When germanium carbide (GeC) (Pm) is calculated with PBE, the unit-cell volume is 153.1 Å³ and the number of formula units Z is 6.
When paraelectric antimony sulfoiodide is calculated with r2SCAN+rVV10, the cell volume (12 atoms) is 360.8 Å³.
We ran HSE06 on Na2ThF6 (P321) and found that its unit cell volume is 120.4 Å³ and its number of formula units Z is 1.
When ruthenium tetraphosphide (RuP$_4$) (P4$_1$2$_1$2) is calculated with r2SCAN, the conventional cell volume is 310.0 Å³ and the number of formula units Z is 4.
When Ir$_2$GaSn (P$\bar{6}$m2) is calculated with SCAN+rVV10, the cell volume (4 atoms) is 69.48 Å³.
When GaTi3O6 (Pmn21) is calculated with r2SCAN+U, the unit cell volume (Z = 8) is 930.4 Å³ and the volume per atom is 11.63 Å³.
We ran MACE-MPA-0 (machine-learned potential) on ZnCdAs$_2$O$_7$ (P1) and found that its volume of the conventional unit cell (11 atoms) is 146.8 Å³.
When Mn8FeCoZn2 (I4/mmm) is calculated with PBEsol (remark: not the ground state; doubtful), the volume of the conventional unit cell (Z = 2) is 265.0 Å³.
We ran PET-OMat-S+D3(BJ) (machine-learned potential) on helium (He) (Fm$\bar{3}$m) and found that its volume of the unit cell is 44.23 Å³, its number of atoms in the cell is 4 and its volume per atom is 11.06 Å³.
We ran r2SCAN+rVV10 on Tl$_2$Hg$_3$S$_4$ (C2/c) and found that its cell volume is 918.4 Å³, its number of atoms in the cell is 36 and its volume per atom is 25.51 Å³.
We ran r2SCAN on MgCdZn3Se5 (Imm2) and found that its unit cell volume is 491.3 Å³ and its number of formula units Z is 2.
When PrPdCd$_4$ (Cmcm) is calculated with r2SCAN, the volume of the conventional unit cell is 551.0 Å³, the number of formula units Z is 4 and the volume per atom is 22.96 Å³.
When LiYSn (Pnma) is calculated with r2SCAN, the volume of the unit cell is 278.6 Å³, the number of formula units Z is 4 and the volume per atom is 23.22 Å³.
We ran HSEsol on CsBAsO$_4$F (P2$_1$3) and found that its unit cell volume is 494.1 Å³ and its number of atoms in the cell is 32.
When Ti$_4$Ga$_3$ (P6/mmm) is calculated with PBEsol, the unit-cell volume is 106.8 Å³ and the number of formula units Z is 1.
When NaIn$_2$LaP$_2$ (P$\bar{3}$m1) is calculated with vdW-DF2, the conventional cell volume is 158.6 Å³ and the number of formula units Z is 1.